DFT results

With r²SCAN+rVV10, we obtain for C20H22O6 [C2] a shortest H–O distance of 0.98 angstrom, a shortest C–H distance of 1.08 angstrom, a shortest C–C bond length of 1.39 angstrom and a shortest C–O distance of 1.40 angstrom.

With r2SCAN meta-GGA, we obtain for tetragonal MnRu5Ga4 [P4/mmm] a shortest Mn–Ru distance of 2.58 angstrom and a shortest Ru–Ga distance of 2.58 angstrom.

Calculations on YPdGe2 [Immm] with r2SCAN meta-GGA yield a shortest Ge–Ge bond length of 2.42 angstrom, a shortest Pd–Ge distance of 2.47 angstrom, a shortest Y–Ge distance of 3.00 angstrom and a shortest Y–Pd distance of 3.19 angstrom.

With r2SCAN meta-GGA, we obtain for Ca2Ni3PdAs4 [P-4m2] a shortest Ni–As distance of 2.32 angstrom, a shortest Pd–As distance of 2.50 angstrom and a shortest Ca–As distance of 3.15 angstrom.

With r2SCAN meta-GGA, we obtain for monoclinic RbNa2(CO3)2 [C2/m] a shortest C–O distance of 1.27 angstrom, a shortest Na–O distance of 2.24 angstrom and a shortest Rb–O distance of 3.14 angstrom.

Calculations on Ca2Cu2Sn [Immm] with r2SCAN meta-GGA yield a shortest Cu–Cu bond length of 2.46 angstrom, a shortest Cu–Sn distance of 2.73 angstrom and a shortest Ca–Cu distance of 3.06 angstrom.

With r2SCAN meta-GGA, we obtain for cubic Rb2YOsO6 [Fm-3m] a shortest Os–O distance of 1.89 angstrom, a shortest Y–O distance of 2.27 angstrom and a shortest Rb–O distance of 2.95 angstrom.

Calculations on Cs2KInCl6 [Fm-3m] with r²SCAN+rVV10 yield a shortest In–Cl distance of 2.51 angstrom, a shortest K–Cl distance of 2.92 angstrom and a shortest Cs–Cl distance of 3.84 angstrom.

With r2SCAN meta-GGA, we obtain for orthorhombic Sr8In2Sn [Immm] a shortest Sr–Sr bond length of 3.49 angstrom, a shortest Sr–In distance of 3.50 angstrom and a shortest Sr–Sn distance of 3.68 angstrom.

Calculations on orthorhombic HfZrNb2 [Cmm2] with r2SCAN meta-GGA yield a shortest Nb–Nb bond length of 2.68 angstrom, a shortest Hf–Nb distance of 2.90 angstrom and a shortest Zr–Nb distance of 2.92 angstrom.

With r2SCAN meta-GGA, we obtain for cubic Ba4AgTi3O12 [Im-3m] a shortest Ti–O distance of 1.93 angstrom, a shortest Ag–O distance of 2.10 angstrom and a shortest Ba–O distance of 2.85 angstrom.

With r2SCAN meta-GGA, we obtain for orthorhombic BaSrPt2Ga4 [Amm2] a shortest Pt–Ga distance of 2.57 angstrom, a shortest Ba–Pt distance of 3.17 angstrom and a shortest Sr–Pt distance of 3.17 angstrom.

With r²SCAN+U, we obtain for trigonal Ba2Co2AlF11 [P32] a shortest Al–F distance of 1.74 angstrom, a shortest Co–F distance of 1.96 angstrom and a shortest Ba–F distance of 2.60 angstrom.

Calculations on tetragonal Ba3Pa2As2O5 [I4/mmm] with r2SCAN meta-GGA yield a shortest Pa–O distance of 2.19 angstrom, a shortest Pa–As distance of 2.78 angstrom, a shortest Ba–O distance of 2.94 angstrom and a shortest Ba–As distance of 3.17 angstrom.

With r²SCAN+U, we obtain for MgZn6Mn12O24 [P1] a shortest Zn–O distance of 1.85 angstrom, a shortest Mn–O distance of 1.89 angstrom and a shortest Mg–O distance of 2.03 angstrom.

With r2SCAN meta-GGA, we obtain for orthorhombic Pd4AgAu [Cmmm] a shortest Pd–Pd bond length of 2.76 angstrom and a shortest Ag–Au distance of 2.80 angstrom.

With r²SCAN+rVV10, we obtain for monoclinic Ba2CeCu2Te5 [C2/m] a shortest Cu–Te distance of 2.61 angstrom, a shortest Ce–Te distance of 3.13 angstrom and a shortest Ba–Te distance of 3.43 angstrom.

Calculations on tetragonal CoPt6Ga [P4/mmm] with r2SCAN meta-GGA yield a shortest Co–Pt distance of 2.74 angstrom, a shortest Pt–Pt bond length of 2.74 angstrom and a shortest Pt–Ga distance of 2.75 angstrom.

With r²SCAN+rVV10, we obtain for tetragonal EuBi3O4Cl3 [I4mm] a shortest Bi–O distance of 2.22 angstrom, a shortest Eu–O distance of 2.43 angstrom, a shortest Eu–Cl distance of 3.04 angstrom and a shortest Bi–Cl distance of 3.07 angstrom.

Calculations on orthorhombic Ba2Ga3Ge [Fmmm] with r2SCAN meta-GGA yield a shortest Ga–Ga bond length of 2.49 angstrom, a shortest Ga–Ge distance of 2.53 angstrom and a shortest Ba–Ge distance of 3.53 angstrom.

Calculations on Ca3YNi8 [R3m] with r2SCAN meta-GGA yield a shortest Ni–Ni bond length of 2.50 angstrom, a shortest Ca–Ni distance of 2.91 angstrom and a shortest Y–Ni distance of 2.93 angstrom.

With r2SCAN meta-GGA, we obtain for rhombohedral BiIrS2 [R-3m] a shortest Ir–S distance of 2.37 angstrom and a shortest Bi–S distance of 2.85 angstrom.

With r²SCAN+U+rVV10, we obtain for monoclinic HgTi2Br6 [C2/m] a shortest Ti–Br distance of 2.54 angstrom and a shortest Hg–Br distance of 3.59 angstrom.

Calculations on TmAgSn [P-62m] with r2SCAN meta-GGA yield a shortest Ag–Sn distance of 2.81 angstrom and a shortest Tm–Sn distance of 3.10 angstrom.